DFT results

YSc5N6 in C2/m, at 300 K by DFT-r2SCAN => frequency below which heat is carried in 100 nm grains (50%) 141 cm-1, frequency below which heat is carried in 100 nm grains (90%) 346 cm-1
Ce3BeCrS7 in P63, temperature: 300 K by DFT-r2SCAN => frequency below which heat is carried in 100 nm grains (50%) 45 cm-1, frequency below which heat is carried in 100 nm grains (90%) 173 cm-1
HgZnTe2 in I-42d, at 300 K by r²SCAN+rVV10 => frequency below which heat is carried in 100 nm grains (50%) 35 cm-1, frequency below which heat is carried in 100 nm grains (90%) 82 cm-1
Na2UTe2O10 in C2/m, temperature: 300 K by DFT-r2SCAN => frequency below which heat is carried in 100 nm grains (50%) 79 cm-1, frequency below which heat is carried in 100 nm grains (90%) 523 cm-1